Within DFT-PBE, LuNi4In (space group No. 216) is found to have a cell volume of 343.7 Å³ and a number of formula units Z of 4.

Within DFT (LDA), ordered Hf0.5Ti0.5O2 (space group No. 119) is found to have a unit cell volume (12 atoms) of 148.0 Å³.

SrMgO2 (space group P4/nmm) was studied in vdW-DF3-opt1, where its conventional cell volume equals 108.6 Å³ and its number of formula units Z equals 2.

ZrNi2Cd3 (space group No. 191) was studied in DFT-PBEsol, where its unit-cell volume (6 atoms) equals 104.0 Å³.

Within r²SCAN+D3(BJ), 3R-NbS2 is found to have a unit-cell volume (hexagonal axes, 9 atoms) of 174.2 Å³.

ZrIrPtZn (space group No. 119) was studied in vdW-DF-cx, where its unit cell volume (8 atoms) equals 125.2 Å³.

Within r²SCANh, Ga15AlMo8O48 (space group Fmm2) is found to have a conventional cell volume of 2929 Å³ and a number of formula units Z of 4.

rock-salt SnAs was studied in PBE+rVV10L, where its volume of the conventional unit cell equals 192.5 Å³ and its number of formula units Z equals 4.

Within DFT-PBEsol, Rb2ZnSnTe4 (space group No. 121) is found to have a volume of the unit cell (Z = 2) of 541.7 Å³.

Au3Ag2Sn (space group C2/m) was studied in PET-OMat-S (machine-learned potential), where its unit cell volume equals 228.1 Å³ and its number of formula units Z equals 2.

Pt6CoSi7 (space group P4/mmm) was studied in DFT-r2SCAN, where its unit-cell volume (Z = 1) equals 191.9 Å³.

Pt3Cd (space group No. 51) was studied in DFT-PBE, where its unit-cell volume (Z = 2) equals 131.4 Å³ and its volume per atom equals 16.42 Å³.

Within DFT-PBEsol, Tl8S2TeSe (space group No. 2) is found to have a unit cell volume of 369.9 Å³ and a number of atoms in the cell of 12.

Within WC, NaSrHgBi (space group No. 216) is found to have a volume of the unit cell (16 atoms) of 474.5 Å³ and a volume per atom of 29.66 Å³.

Within DFT-PBEsol, ReAlSi (space group No. 107) is found to have a unit cell volume (6 atoms) of 80.73 Å³.

Within r²SCAN+U, Ni6(P3O10)(P2O7)2 (space group No. 11) is found to have a volume of the conventional unit cell of 828.1 Å³, a number of formula units Z of 2 and a volume per atom of 11.19 Å³.